Calculated properties

MnCrTi(PO4)3 in R3c was studied in r2SCAN+U, where its Λ_50 (r2SCAN+U phonon BTE, 300 K) equals 33.1 nm and its four-phonon scattering fraction for heat-carrying modes at 300 K from the Boltzmann transport equation with r2SCAN+U equals 19.0 %.
Within r2SCAN+U, KGdMo2O8 in P-1 is found to have a Λ_50 (r2SCAN+U phonon BTE, 300 K) of 7.5 nm, a four-phonon scattering fraction for heat-carrying modes at 300 K from the Boltzmann transport equation with r2SCAN+U of 16.5 % and a r2SCAN+U isotope effect P = κ_pure/κ_nat − 1 on the lattice thermal conductivity at 300 K of 0.5 %.
9R-BaMnO3 in No. 166 was studied in r2SCAN+U, where its Λ_50 (r2SCAN+U phonon BTE, 300 K) equals 37.2 nm and its four-phonon scattering fraction for heat-carrying modes at 300 K from the Boltzmann transport equation with r2SCAN+U equals 6.0 %.